Calculated properties

## zincblende zinc(II) sulfide, vanadium hopping between interstitial positions, doubly positive, unpaired electrons: 3
RPA+ on HSE06's orbitals results
remark: By the program's test, r2SCAN's top is a crossing of two electronic states, and not a smooth saddle; this method missed its lab check
migration energy for three-dimensional diffusion: 1.66 eV

## tetragonal Al3NAs2 (space group I-4m2), at 8 GPa
PET-OMat-S+D3(BJ) (machine-learned potential) results
direction-averaged lattice contribution to the thermal conductivity at 300 K: 19.72 W/m-K
κ_L perpendicular to c at 300 K: 24.41 W/m-K
average lattice thermal conductivity of the isotopically pure crystal at 300 K: 19.72 W/m-K

## amorphous Nb2O5, F on O's site
DFT-HSE06 results
remark: this method missed its lab check; a learned potential made the glass
standard deviation over sites of the vertical charge transition level above the VBM, charge 0 to +1: 0.46 eV

## B-tantalum(V) oxide, 600 K
DFT-r2SCAN results
size of cubic forces relative to harmonic forces in per cent for classical thermal motion: 20
4ph percentage of the scattering rate of heat-carrying modes: 10
coherence contribution to lattice thermal conductivity in percent: 15

## rhombohedral In3FeNa4O8 (space group R-3m)
r²SCAN+U results
energy above the convex hull: 19 meV per atom
calculated density: 5.39 g/cm^3

## Hg4ZnSeTe4 (space group R3m), +1% uniaxial strain along [0001], other dimensions held
Stillinger-Weber (force field) results
E_strain: 0.677 meV per atom
uniaxial stress σ (positive in tension): 0.689 GPa

## monoclinic HfPb2GeN4 (space group Cm)
DFT-PBEsol results
incompressibility: 88 GPa

## orthorhombic HfSi3 (space group Pmma)
PET-MAD, harmonic, on a structure that the potential relaxed and DFT didn't results
frequency of the softest zone-centre optic mode with a machine-learning interatomic potential (negative when imaginary): 44 cm-1
ML-potential frequency of the top Gamma-point phonon excluding the LO shift: 509 cm-1
MLIP-predicted frequency of the softest cell-doubling mode (negative for an unstable mode): 13 cm-1
frequency of the most unstable phonon mode with a machine-learned interatomic potential (negative, or 0 if all modes are stable): 0 cm-1
upper limit of the phonon spectrum predicted by an ML potential: 509 cm-1
mean phonon frequency ⟨ω⟩ (MLIP): 259 cm-1

## Sc3Si5 on BP(001)
r²SCAN with HSE06 band edges results
remark: this method failed a lab check: a barrier's change between two contacts on one III–V crystal; this method failed a lab check: a barrier's change between two nitrides or other such compounds on Si or Ge
electron injection barrier: 0.81 eV
hole injection barrier: 1.13 eV

## double perovskite WCoCa2O6
r²SCAN+U results
one-dimensional rms displacement of Ca atoms at 0 K: 0.048 Å
one-dimensional rms displacement of Co atoms at 0 K: 0.040 Å
one-dimensional rms displacement of W atoms at 0 K: 0.027 Å
one-dimensional rms displacement of O atoms at 0 K: 0.056 Å

## rhombohedral AcNaTe2 (space group R-3m)
DFT-r2SCAN results
lattice parameter a: 4.776 Å
c: 22.59 Å
calculated density: 5.641 g/cm^3
mean nearest-neighbour (NN) spacing: 3.338 Å
average distance between Ac and its 6 nearest neighbours: 3.339 Å

## rhombohedral RuCo3S8 (space group R-3)
DFT-r2SCAN results
density of states at the Fermi level: 0.31 per eV per atom

## orthorhombic LiSi2N3 (space group Cmc21), nitrogen self-interstitial
r²SCAN with HSE06 band edges results
FWHM at 300 K of the luminescence from electron capture by a centre of charge 0: 0.78 eV

## tetragonal VLuGe (space group I4/mmm)
DFT-r2SCAN results
calculated density: 8.58 g/cm^3
E_hull (compound itself excluded from the hull): 6 meV per atom
cohesive energy E_c: 4.97 eV/atom
N(E_F): 0.38 per eV per atom

## cubic TaFe2Ge (space group Fm-3m)
DFT-r2SCAN results
remark: metallic, and in good metals electrons carry most of the heat
B/G: 1.94
longitudinal wave speed c_L: 5.30 km s⁻¹
shear wave velocity: 2.93 km s⁻¹
Debye velocity: 3.26 km s⁻¹
characteristic Debye temperature Θ: 413 K
κ_L,min: 1.1 W/m-K

## Cu2C3N3H3I2 (space group Cmc21), electrons
HSE06 with spin–orbit coupling results
300 K Seebeck coefficient when doped to 1e+18 carriers per cubic centimeter: -646 uV/K
300 K Seebeck coefficient when doped to 1e+19 carriers per cubic centimeter: -448 uV/K
300 K Seebeck coefficient when doped to 1e+20 carriers per cubic centimeter: -256 uV/K
300 K Seebeck coefficient when doped to 1e+21 carriers per cubic centimeter: -94 uV/K

## rhombohedral cadmium(II) iodide (CdI2) (space group R-3m)
r²SCAN+rVV10 results
energy above the convex hull: 0.0 meV per atom
cohesive energy E_c: 2.12 eV/atom
calculated density: 5.65 g/cm^3
SOC-corrected formation energy: -0.696 eV/atom
experiment: CdI2 (CdI2 type, P-3m1): formation enthalpy -0.701 eV/atom; CdI2 (phase not stated): cohesive energy 126.4 kcal/mol (298 K); CdI2 (α (C6), P-3m1): density 5.67 g/cm³

## orthorhombic ordered CdTe0.25Se0.75 (space group Pmm2)
HSE06 with spin–orbit coupling results
undoped conductivity σ along lattice vector a divided by scattering time τ at 600 K: 5.2e-05 ×10¹⁸ per Ω m s
undoped conductivity σ along lattice vector a divided by scattering time τ at 900 K: 0.0041 ×10¹⁸ per Ω m s
undoped electrical conductivity over relaxation time along the b axis at 600 K: 3.7e-05 ×10¹⁸ per Ω m s
undoped electrical conductivity over relaxation time along the b axis at 900 K: 0.0030 ×10¹⁸ per Ω m s
intrinsic c-axis conductivity per unit relaxation time (σ_c/τ) at T = 600 K: 4e-05 ×10¹⁸ per Ω m s
intrinsic c-axis conductivity per unit relaxation time (σ_c/τ) at T = 900 K: 0.0033 ×10¹⁸ per Ω m s

## tetragonal ordered In0.5Ga0.5Bi (space group I-42d)
r²SCAN+rVV10 results
heat of formation: 0.0 eV/atom

## monoclinic SnAcLiSe3 (space group P21/m)
r²SCAN+rVV10 results
electric field gradient (EFG) V_zz at lithium nuclei: 0.045 ×10²¹ V/m²
electric field gradient asymmetry η at the lithium nucleus: 0.28
magnitude of the Li quadrupole coupling constant: 0.043 MHz
highest-frequency Li NQR line: 0.022 MHz
electric field gradient (EFG) V_zz at actinium nuclei: 15.4 ×10²¹ V/m²
electric field gradient asymmetry η at the actinium nucleus: 0.22

## orthorhombic Zn4CdTe4Se (space group Imm2), hole transport
HSE06 with spin–orbit coupling results
300 K Seebeck coefficient when doped to 1e+18 carriers per cubic centimeter: 423 uV/K
300 K Seebeck coefficient when doped to 1e+19 carriers per cubic centimeter: 242 uV/K
300 K Seebeck coefficient when doped to 1e+20 carriers per cubic centimeter: 108 uV/K
300 K Seebeck coefficient when doped to 1e+21 carriers per cubic centimeter: 26 uV/K

## B2 AgSc(111), terminated by Ag over Sc
DFT-r2SCAN results
electron work function: 3.5 eV

## tetragonal Pt12Si5 (space group I4/m)
DFT-r2SCAN results
magnetic moment: 0.0 μB/atom

## monoclinic RuYCaSrO6 (space group Pc)
r²SCAN shifted to the HSE06 gap results
refractive index (589 nm, nearly ⊥ bc plane): 2.32
RI at 589 nm (3° from the c axis): 2.35
n (E ∥ b, λ = 589 nm): 2.36